DFT results

In3O4I (P4/mmm) / LDA / conventional cell volume: 129.5 Å³ / number of atoms in the cell: 8
SiC (P6$_3$/mmc, #194) / vdW-DF-C09 / unit-cell volume (4 atoms): 34.31 Å³
ZnSb$_4$(NH$_3$)$_6$S$_7$ (P$\bar{1}$, #2) / r2SCAN+rVV10 / conventional cell volume (Z = 2): 989.3 Å³
Tl$_3$OsBr$_2$Cl$_6$ (C2/m, #12) / r2SCAN+rVV10 / unit cell volume: 713.3 Å³ / number of atoms in the cell: 24
MnAl2Te4 (Fd-3m) / r2SCAN+rVV10 / cell volume (56 atoms): 1565 Å³
Nb2CI2 (R-3m) / r2SCAN+rVV10 / volume of the unit cell (hexagonal axes): 320.4 Å³ / number of formula units Z: 3
Pb$_3$STe$_2$ (I4/mmm, #139) / rSCAN / volume of the unit cell: 385.6 Å³ / number of formula units Z: 2
URuGa (P$\bar{6}$2m, #189) / r2SCAN (remark: doubtful) / unit cell volume: 164.9 Å³ / number of formula units Z: 3
Ti$_2$TaNbSi$_8$ (Pm, #6) / PBEsol / conventional cell volume: 171.5 Å³ / number of formula units Z: 1 / volume per atom: 14.29 Å³
Te2S5 (P-1) / r2SCAN+rVV10 / conventional cell volume (14 atoms): 400.8 Å³
K3SmAs2S8 (C2/c) / vdW-DF2 / unit cell volume: 1651 Å³ / number of formula units Z: 4
PbSiO$_3$ (C2/c, #15) / r2SCAN+rVV10 / unit cell volume: 907.2 Å³ / number of formula units Z: 12
TlLuTe2 (R-3m) / r2SCAN+rVV10 / cell volume (hexagonal axes, Z = 3): 398.3 Å³
BSb (F$\bar{4}$3m, #216) / LDA / unit cell volume (8 atoms): 138.3 Å³
WMo (Cmmm, #65) / PET-OMAD-S (machine-learned potential) / conventional cell volume: 62.12 Å³ / number of formula units Z: 2
AlNaCs2Cl6 (Fm-3m) / PBE / volume of the unit cell (Z = 4): 1133 Å³
Ni$_5$Zn$_4$In (P4/mmm, #123) / r2SCAN / unit cell volume: 122.7 Å³ / number of formula units Z: 1
Bi5AlBa2 (I4mm) / r2SCAN / volume of the conventional unit cell (16 atoms): 548.8 Å³
Fe$_5$Si$_3$ (P6$_3$/mcm, #193) / PET-OMat-S (machine-learned potential) / cell volume V (Z = 2): 181.1 Å³
MnCo2Sn4 (R-3m) / r2SCAN / conventional cell volume (hexagonal axes, Z = 3): 352.9 Å³
NbMoRuIr$_5$ (Pmm2, #25) / PBEsol / unit cell volume: 114.7 Å³ / number of formula units Z: 1 / volume per atom: 14.33 Å³
Li$_4$Mo$_5$F$_{19}$ (C2/c, #15) / r2SCAN+U / unit cell volume (Z = 4): 1357 Å³ / volume per atom: 12.12 Å³
Pd$_3$CrTe$_8$ (C2/m, #12) / r2SCAN+rVV10 / unit cell volume: 599.8 Å³ / number of formula units Z: 2
Pb2HgZn3O6 (P3m1) / r2SCAN / cell volume V: 184.2 Å³ / number of formula units Z: 1